{"compound": "PaPuSe4", "space_group": "P4/mmm, tetragonal", "method": "r²SCAN+rVV10", "volume of the conventional unit cell [Å³]": 157.7, "number of formula units Z": 1, "volume per atom [Å³]": 26.28}
{"compound": "Ta4GaC2", "space_group": "Cmcm", "method": "r2SCAN", "volume of the conventional unit cell (Z = 4) [Å³]": 383.6}
{"compound": "ordered PdTe0.75Se0.25S", "space_group": "P1, triclinic", "method": "PBEsol", "volume of the conventional unit cell [Å³]": 266.3, "number of atoms in the cell": 12}
{"compound": "PbSbS2Br", "space_group": "C2/m, monoclinic", "method": "PBEsol", "volume of the conventional unit cell [Å³]": 551.6, "number of formula units Z": 4}
{"compound": "ordered ZnGa1.5Al0.5O4", "space_group": "R-3m, rhombohedral", "method": "SevenNet-0 (machine-learned potential)", "volume of the conventional unit cell (hexagonal axes) [Å³]": 442.8, "number of atoms in the cell": 42, "volume per atom [Å³]": 10.54}
{"compound": "TaCo2Al3", "space_group": "P4/mmm, tetragonal", "method": "PET-OMat-S (machine-learned potential)", "volume of the conventional unit cell (6 atoms) [Å³]": 79.72}
{"compound": "matlockite-type SrFCl", "space_group": "P4/nmm, tetragonal", "method": "PBE", "volume of the conventional unit cell [Å³]": 122.7, "number of atoms in the cell": 6}
{"compound": "In3P2As", "space_group": "P3m1", "method": "revTPSS", "volume of the conventional unit cell (Z = 1) [Å³]": 160.5}
{"compound": "CaGeSeO6", "space_group": "P312, trigonal", "method": "PBEsol", "volume of the conventional unit cell (Z = 1) [Å³]": 104.6}
{"compound": "Sr2PdPt4Ge3", "space_group": "P-4m2", "method": "r2SCAN", "volume of the conventional unit cell (Z = 1) [Å³]": 197.1}
{"compound": "TiVGeSi3", "space_group": "C222, orthorhombic", "method": "PET-OMat-S (machine-learned potential)", "volume of the conventional unit cell (Z = 4) [Å³]": 335.0}
{"compound": "Lu4FeMg3", "space_group": "P4/mmm", "method": "PET-OMat-S (machine-learned potential)", "volume of the conventional unit cell [Å³]": 191.5, "number of formula units Z": 1, "volume per atom [Å³]": 23.94}